Q: What does HSEsol give for CdGa₂S₄ (cadmium gallium sulfide) in C2?
A: The magnetic moment is 0.00 μB/formula unit.

Task: estimate the HSE06+D3 result for CrW₇S₁₆ in P6̄m2.
Answer: magnetic moment 0.00 μB/formula unit

Q: What does r2SCAN+SOC give for Rh₃MnAs₄ in Pm (remark: other calculations of this phase find no net moment)?
A: The magnetic moment is 3.16 μB/formula unit.

Q: What does HSE06 give for CdSO₄ (cadmium(II) sulfate) in Cmcm?
A: The magnetic moment is 0.00 μB/formula unit.

Q: What does PBE+U give for Ag₅HgVO₆ in P3̄1c?
A: The magnetic moment is 0.00 μB/formula unit.

Task: estimate the r2SCAN+rVV10 result for Tl4As2O7 in P-3m1.
Answer: magnetic moment 0.00 μB/formula unit

Task: estimate the PBE result for CrAuZn₂ in P4/mmm (remark: not the ground state).
Answer: magnetic moment 3.37 μB/formula unit

Q: What does r2SCAN+U give for CeNb₂VO₈ in Cmmm?
A: The magnetic moment is 3.0 μB/formula unit.

Q: What does r2SCAN+rVV10 give for MgIn3AsSe4 in R3m?
A: The magnetic moment is 0.00 μB/formula unit.

Task: estimate the r2SCAN+D4 result for alpha-bismuth trioxide.
Answer: magnetic moment 0.00 μB/formula unit

Q: What does AM05+U+SOC give for Rb₂MnCl₄Br₂ in I4/mmm (remark: another spin order may be lower)?
A: The magnetic moment is 3.02 μB/formula unit.

Q: What does mBJ give for PbMn₂F₆ in P3̄1m (remark: other calculations of this phase find no net moment)?
A: The magnetic moment is 10.00 μB/formula unit.